Computed values

[HSE06] tetradymite-type Sb2Te2Se [R-3m, No. 166], nitrogen substitutional on selenium: (0/-1) acceptor level above the valence band = 0.00 eV, (0/-1) acceptor level below the conduction band = 0.35 eV
[r²SCAN] non-crystalline TiO2, hydrogen interstitial, mean of the individual site values (remark: the same calculation in HSE06 failed its lab check; a learned potential made the glass): (+1/0) donor level above the valence band = 2.99 eV, (0/-1) acceptor level above the valence band = 3.08 eV, (+1/-1) transition level above the valence band = 3.03 eV